LiHgBiF6 (space group P3)
functional: optB88-vdW
volume of the unit cell: 114.9 Å³
number of formula units Z: 1

ZnGa₂GeN₄ (space group No. 121)
functional: r²SCAN
volume of the unit cell: 182.4 Å³
number of atoms in the cell: 16
volume per atom: 11.40 Å³

CaCd₂Al (space group No. 63)
functional: r²SCAN
volume of the unit cell: 371.7 Å³
number of atoms in the cell: 16

ScSbSe2Te (space group Cm)
functional: r2SCAN+D3(BJ)
volume of the unit cell (20 atoms): 550.7 Å³
volume per atom: 27.54 Å³

Ca₂MgFeSi₄O₁₂ (space group No. 5)
functional: r2SCAN+U
volume of the unit cell: 446.4 Å³
number of atoms in the cell: 40

Cs₂KGaF₆ (space group No. 225)
functional: r²SCAN
volume of the unit cell (Z = 4): 723.6 Å³

Mn₃CrS₄ (space group No. 15)
functional: r²SCAN
volume of the unit cell (32 atoms): 537.6 Å³

TiSi₄C₅ (space group No. 8)
functional: HSE06
volume of the unit cell: 220.8 Å³
number of formula units Z: 2
volume per atom: 11.04 Å³

CsKNa₂Te₂ (space group No. 51)
functional: r²SCAN
volume of the unit cell: 457.2 Å³
number of formula units Z: 2

Li₇Mg (space group No. 225)
functional: r²SCAN
volume of the unit cell: 664.0 Å³
number of formula units Z: 4

Gd₃NSe₃ (space group No. 62)
functional: r²SCAN
volume of the unit cell: 669.5 Å³
number of formula units Z: 4

Pb₃CdBr₈ (space group No. 186)
functional: HSE06+D3
volume of the unit cell (Z = 2): 823.4 Å³

CeScSb (space group No. 139)
functional: r2SCAN+rVV10
volume of the unit cell: 334.9 Å³
number of formula units Z: 4

NaEuMo2O8 (space group C2/m)
functional: r²SCAN
volume of the unit cell (24 atoms): 400.6 Å³
volume per atom: 16.69 Å³

SrCo₂ZrO₆ (space group No. 123)
functional: optB88-vdW
volume of the unit cell (10 atoms): 103.6 Å³
volume per atom: 10.36 Å³

Mg₂MnCdSeTe₃ (space group No. 6)
functional: MACE-MPA-0 (machine-learned potential)
remark: not the ground state
volume of the unit cell (Z = 1): 263.7 Å³
volume per atom: 32.96 Å³

Ta₆Co₆Si (space group No. 166)
functional: r²SCAN
volume of the unit cell (hexagonal axes, 39 atoms): 523.8 Å³
volume per atom: 13.43 Å³

LaBiGa₂O₆ (space group No. 146)
functional: r²SCAN
volume of the unit cell (hexagonal axes): 356.0 Å³
number of atoms in the cell: 30

ZnRh₂Pt (space group No. 139)
functional: r²SCAN
volume of the unit cell: 112.0 Å³
number of atoms in the cell: 8

delta-tungsten mononitride (space group No. 187)
functional: rSCAN
volume of the unit cell: 20.23 Å³
number of formula units Z: 1

RbKCl₆ (space group No. 10)
functional: r2SCAN+rVV10
volume of the unit cell: 215.3 Å³
number of formula units Z: 1

Sc₅InN₅ (space group No. 123)
functional: PBEsol
volume of the unit cell (Z = 1): 138.1 Å³

B8AsP (space group R3m)
functional: r2SCAN+rVV10
volume of the unit cell (hexagonal axes, Z = 15): 1455 Å³

Si₂CGe (space group No. 6)
functional: PBE
volume of the unit cell (Z = 3): 182.6 Å³